Simulation summary

## Pd$_2$Si$_3$ in P6$_3$/mmc
r2SCAN results
absorptive part ε$_2$ of the interband dielectric function averaged from 800 to 2500 nm: 19

## RhBi3Te in P21/m
r2SCAN+rVV10 results
absorptive part ε$_2$ of the interband dielectric function averaged from 800 to 2500 nm: 27

## Sr$_3$Cu$_2$Si$_2$ in C2/m
r2SCAN results
absorptive part ε$_2$ of the interband dielectric function averaged from 800 to 2500 nm: 18

## Sr$_2$Pt$_4$AuSb$_3$ in P$\bar{4}$m2
r2SCAN results
absorptive part ε$_2$ of the interband dielectric function averaged from 800 to 2500 nm: 20

## Sc$_2$ZnAl$_5$ in Pbam
r2SCAN results
absorptive part ε$_2$ of the interband dielectric function averaged from 800 to 2500 nm: 17

## Y$_2$ZnSi$_2$ in P4/mbm
r2SCAN results
absorptive part ε$_2$ of the interband dielectric function averaged from 800 to 2500 nm: 25

## Gd$_2$AlGe$_2$ in C2/c
r2SCAN results
absorptive part ε$_2$ of the interband dielectric function averaged from 800 to 2500 nm: 28

## Ti$_4$NiC$_2$ in Cmcm
r2SCAN results
absorptive part ε$_2$ of the interband dielectric function averaged from 800 to 2500 nm: 36

## Mg$_2$Pd$_8$Zn in P4/mmm
r2SCAN results
absorptive part ε$_2$ of the interband dielectric function averaged from 800 to 2500 nm: 48

## HfSb2 in P4/nmm
r2SCAN results
absorptive part ε$_2$ of the interband dielectric function averaged from 800 to 2500 nm: 16

## ThIrIn$_5$ in P4/mmm
r2SCAN results
absorptive part ε$_2$ of the interband dielectric function averaged from 800 to 2500 nm: 24

## NbAuGa in P2$_1$/m
r2SCAN results
absorptive part ε$_2$ of the interband dielectric function averaged from 800 to 2500 nm: 24

## Zr3Zn2Al in Cmmm
r2SCAN results
absorptive part ε$_2$ of the interband dielectric function averaged from 800 to 2500 nm: 27

## ZrNbSe$_4$ in P2/m
r2SCAN+rVV10 results
absorptive part ε$_2$ of the interband dielectric function averaged from 800 to 2500 nm: 9.1

## Sc$_4$ZrIn$_5$ in P4/mmm
r2SCAN results
absorptive part ε$_2$ of the interband dielectric function averaged from 800 to 2500 nm: 24

## Ba$_2$GaSn$_3$ in Pmm2
r2SCAN results
absorptive part ε$_2$ of the interband dielectric function averaged from 800 to 2500 nm: 20

## LaSnS$_3$ in Pnma
r2SCAN results
absorptive part ε$_2$ of the interband dielectric function averaged from 800 to 2500 nm: 5.4

## Zr$_2$IrSi$_2$ in Immm
r2SCAN results
absorptive part ε$_2$ of the interband dielectric function averaged from 800 to 2500 nm: 34

## BaPd$_3$Te$_2$ in C2/m
r2SCAN results
absorptive part ε$_2$ of the interband dielectric function averaged from 800 to 2500 nm: 16

## Mo5NiIr4 in P4/mmm
r2SCAN results
absorptive part ε$_2$ of the interband dielectric function averaged from 800 to 2500 nm: 49

## Sc$_2$Ru$_5$B$_2$Sb in P4/mbm
r2SCAN results
absorptive part ε$_2$ of the interband dielectric function averaged from 800 to 2500 nm: 29

## MgSc$_8$S$_4$ in I4/m
r2SCAN results
absorptive part ε$_2$ of the interband dielectric function averaged from 800 to 2500 nm: 31

## Pd$_6$Sn$_2$Se in P$\bar{6}$2m
r2SCAN results
absorptive part ε$_2$ of the interband dielectric function averaged from 800 to 2500 nm: 49

## YNiPb in Pnma
r2SCAN results
absorptive part ε$_2$ of the interband dielectric function averaged from 800 to 2500 nm: 21

## Zr5PdIn4 in P4/mmm
r2SCAN results
absorptive part ε$_2$ of the interband dielectric function averaged from 800 to 2500 nm: 32

## LaYMg$_4$ in F$\bar{4}$3m
r2SCAN results
absorptive part ε$_2$ of the interband dielectric function averaged from 800 to 2500 nm: 47

## Sc$_2$PtAl$_8$ in P4/mmm
r2SCAN results
absorptive part ε$_2$ of the interband dielectric function averaged from 800 to 2500 nm: 24

## V$_2$WRu$_9$ in R3m
r2SCAN results
absorptive part ε$_2$ of the interband dielectric function averaged from 800 to 2500 nm: 83

## LaPdGeSi2 in I4mm
r2SCAN results
absorptive part ε$_2$ of the interband dielectric function averaged from 800 to 2500 nm: 32

## ScZn5 in P6/mmm
r2SCAN results
absorptive part ε$_2$ of the interband dielectric function averaged from 800 to 2500 nm: 21

## Nb$_3$Ir$_2$Pd in P4/mmm
r2SCAN results
absorptive part ε$_2$ of the interband dielectric function averaged from 800 to 2500 nm: 35

## YCu2Ge in Cmcm
r2SCAN results
absorptive part ε$_2$ of the interband dielectric function averaged from 800 to 2500 nm: 19